First-principles data

Formula & Symmetry & Method & Result \\
\hline
Sc$_2$MnCo$_2$ & Immm & DFT-r2SCAN & energy above the convex hull 87 meV/atom; E$_{coh}$ 4.32 eV per atom; density of states at the Fermi energy 0.71 per eV per atom; unenhanced Sommerfeld coefficient γ 8.35 mJ/(mol K²); density ρ 5.49 g/cm³ \\
Sc3HfC2S2 & P3m1 & DFT-r2SCAN & energy above the convex hull 61 meV/atom; E$_{coh}$ 6.49 eV per atom; density of states at the Fermi energy 0.26 per eV per atom; unenhanced Sommerfeld coefficient γ 4.96 mJ/(mol K²); density ρ 5.48 g/cm³; ΔE$_f$ with SOC -1.542 eV per atom \\
Cu5AgAu6 & Immm & DFT-r2SCAN & energy above the convex hull 16 meV/atom; E$_{coh}$ 3.62 eV per atom; density of states at the Fermi energy 0.29 per eV per atom; unenhanced Sommerfeld coefficient γ 8.2 mJ/(mol K²); density ρ 14.81 g/cm³; ΔE$_f$ with SOC -0.055 eV per atom \\
Rh$_2$InSn & I4/mmm & DFT-r2SCAN & energy above the convex hull 81 meV/atom; E$_{coh}$ 4.56 eV per atom; density of states at the Fermi energy 0.43 per eV per atom; unenhanced Sommerfeld coefficient γ 4.08 mJ/(mol K²); density ρ 10.94 g/cm³; ΔE$_f$ with SOC -0.417 eV per atom \\
CaCu$_2$P$_2$ & P4/nmm & DFT-r2SCAN & energy above the convex hull 44 meV/atom; E$_{coh}$ 3.96 eV per atom; density of states at the Fermi energy 0.31 per eV per atom; unenhanced Sommerfeld coefficient γ 3.65 mJ/(mol K²); density ρ 4.84 g/cm³ \\
La$_2$FeIr$_3$As$_4$ & P$\bar{4}$m2 & DFT-r2SCAN & energy above the convex hull 100 meV/atom; E$_{coh}$ 5.38 eV per atom; density of states at the Fermi energy 0.43 per eV per atom; unenhanced Sommerfeld coefficient γ 10.1 mJ/(mol K²); density ρ 10.71 g/cm³; ΔE$_f$ with SOC -0.835 eV per atom \\
CoRh$_2$Pt$_9$ & P4/mmm & DFT-r2SCAN & energy above the convex hull 10 meV/atom; E$_{coh}$ 5.62 eV per atom; density of states at the Fermi energy 1.30 per eV per atom; unenhanced Sommerfeld coefficient γ 36.8 mJ/(mol K²); density ρ 18.92 g/cm³; ΔE$_f$ with SOC -0.054 eV per atom \\
Ba$_4$CaInAl$_5$ & P$\bar{6}$m2 & DFT-r2SCAN & energy above the convex hull 7 meV/atom; E$_{coh}$ 3.14 eV per atom; density of states at the Fermi energy 0.58 per eV per atom; unenhanced Sommerfeld coefficient γ 15.2 mJ/(mol K²); density ρ 4.04 g/cm³ \\
Ba8Cu8O19 & P1 & DFT-r2SCAN & energy above the convex hull 39 meV/atom; E$_{coh}$ 4.66 eV per atom; density of states at the Fermi energy 0.16 per eV per atom; unenhanced Sommerfeld coefficient γ 13.3 mJ/(mol K²); density ρ 6.16 g/cm³ \\
Cu$_4$ZnIn & F$\bar{4}$3m & DFT-r2SCAN & energy above the convex hull 72 meV/atom; E$_{coh}$ 3.24 eV per atom; density of states at the Fermi energy 0.40 per eV per atom; unenhanced Sommerfeld coefficient γ 5.70 mJ/(mol K²); density ρ 8.80 g/cm³ \\
La$_2$MgPd$_4$As$_3$ & P$\bar{4}$m2 & DFT-r2SCAN & energy above the convex hull 76 meV/atom; E$_{coh}$ 4.46 eV per atom; density of states at the Fermi energy 0.46 per eV per atom; unenhanced Sommerfeld coefficient γ 10.8 mJ/(mol K²); density ρ 7.99 g/cm³ \\
Sc$_2$Zn$_3$In & Fmmm & DFT-r2SCAN & energy above the convex hull 24 meV/atom; E$_{coh}$ 2.90 eV per atom; density of states at the Fermi energy 0.50 per eV per atom; unenhanced Sommerfeld coefficient γ 7.02 mJ/(mol K²); density ρ 6.00 g/cm³ \\